Simulation summary

Ru2SnU2 [No. 127], Mössbauer signal from 99Ru nuclei by r²SCAN → δ(Ru) relative to metallic Ru 0.11 mm/s, electric quadrupole interaction parameter eQV_zz for ruthenium -0.91 mm/s, principal component of the electric field gradient at the ruthenium site -11.8 ×10²¹ V/m², η of the EFG at Ru 0.65
BaCaLa2Ru [No. 123], Mössbauer signal from 99Ru nuclei by r²SCAN → δ(Ru) relative to metallic Ru -0.07 mm/s, electric quadrupole interaction parameter eQV_zz for ruthenium -0.96 mm/s, principal component of the electric field gradient at the ruthenium site -12.4 ×10²¹ V/m², η of the EFG at Ru 0.00
BaGa2InRu [No. 123], Mössbauer signal from 99Ru nuclei by r²SCAN → δ(Ru) relative to metallic Ru -0.33 mm/s, electric quadrupole interaction parameter eQV_zz for ruthenium 0.03 mm/s, principal component of the electric field gradient at the ruthenium site 0.41 ×10²¹ V/m², η of the EFG at Ru 0.00
ThRu2GeSi [I4mm], 99Ru Mössbauer spectrum by r²SCAN → δ(Ru) relative to metallic Ru -0.35 mm/s, electric quadrupole interaction parameter eQV_zz for ruthenium -0.14 mm/s, principal component of the electric field gradient at the ruthenium site -1.78 ×10²¹ V/m², η of the EFG at Ru 0.75
caesium ruthenate [No. 62], Mössbauer signal from 99Ru nuclei by r²SCAN → δ(Ru) relative to metallic Ru 0.45 mm/s, electric quadrupole interaction parameter eQV_zz for ruthenium 0.07 mm/s, principal component of the electric field gradient at the ruthenium site 0.88 ×10²¹ V/m², η of the EFG at Ru 0.12